Crystal, Space group, Functional, Permittivity at 633 nm (ε1), Permittivity at 633 nm (ε2)
intermetallic Sc2PtCu, P4/mmm, r²SCAN, -5.7, 8.3
hafnium zirconium nitride (HfZrN), P3m1, r²SCAN, 5.3, 17
strontium yttrium platinum phosphide (SrYPt2P2), P-3m1, r²SCAN, -3.1, 8.5
terbium copper germanide (Tb3Cu4Ge4), Immm, r²SCAN, 5.8, 18
BaCuAgGe2, I-4m2, r²SCAN, 3.2, 14
SrLaCu4, Pmmm, r²SCAN, -8.4, 9.4
intermetallic Ca3Au4Zn2, C2/m, r²SCAN, -8.7, 14
SrIr2As2, I4/mmm, r²SCAN, 5.2, 13
intermetallic SrLa2Sn2, P4/mbm, r²SCAN, 3.6, 18
intermetallic Ta3Ga, Cmcm, r²SCAN, 1.3, 28
Ti4AlC2Bi, P-6m2, r²SCAN, -0.53, 18
intermetallic Sr2Mg2Pt, C2/c, r²SCAN, -7.3, 9.9
intermetallic RhIr3Al4, I4/mmm, r²SCAN, 1.2, 15
Pd5HgP, P4/mmm, r²SCAN, -4.3, 22
CoGaAl2, Cmcm, r²SCAN, 12, 27
intermetallic La2CuGa, P4/mmm, r²SCAN, -4.0, 22
intermetallic Au2Sn, I4/mmm, r²SCAN, -14, 22
intermetallic HfCoPdGa, F-43m, r²SCAN, 5.8, 14
BaTiSeS2, C2221, r²SCAN, 11, 6.2
erbium ruthenium silicide (ErRu2Si2), I4/mmm, r²SCAN, 6.0, 15
intermetallic Ca2Pd3PtSn4, P-4m2, r²SCAN, -11, 9.7
rubidium thallium antimonide (RbTlSb), C2/m, r2SCAN+rVV10, 12, 12
intermetallic Sc3Zn8, Immm, r²SCAN, -4.4, 11
HfAsTe, Immm, r²SCAN, 4.9, 11